DFT (r2SCAN) predicts that NbMnNiPt in Pmmm has a total spin moment of 1.89 μB/formula unit.
r2SCAN+U gives Rb13Fe17O32 in R3 a total spin moment of 3.00 μB/formula unit.
DFT (r2SCAN) gives O3PoRb2 in No. 14 a total spin moment of 0.00 μB/formula unit.
DFT (r2SCAN) predicts that ZrSi6 in I41/amd has a total spin moment of 0.00 μB/formula unit.
DFT (r2SCAN) predicts that Sc3SbTe3 in Amm2 has a total spin moment of 0.00 μB/formula unit.
r2SCAN+rVV10 gives B3BrN3Sb2Te in No. 150 a total spin moment of 0.00 μB/formula unit.
DFT (r2SCAN) predicts that PrCu2Ga3 in P6/mmm (remark: 4f moments left out) has a total spin moment of 0.00 μB/formula unit.
r2SCAN+rVV10 gives In2NY4 in No. 139 a total spin moment of 0.00 μB/formula unit.